Computed values

| Formula | Space group | Case | Method | Remark | Result |
|---|---|---|---|---|---|
| ikunolite (Bi₄S₃) | R-3m, no. 166 | neutral Va_Bi defect (6-fold site), 28-atom supercell, Bi-rich conditions | HSE06+D3(BJ) | doubtful: it includes the strain energy of another functional's geometry | energy of formation 1.64 eV |
| Ni₆Nb₅Ti | Immm, no. 71 | - | DFT (r2SCAN) | - | volumetric mass density 8.519 g/cm^3; mean nearest-neighbour distance 2.510 angstrom; lattice constant a 4.261 angstrom; b-axis lattice constant 6.559 angstrom; length of lattice vector c 12.06 angstrom; average distance from Ni to its 13 nearest neighbors 2.754 angstrom |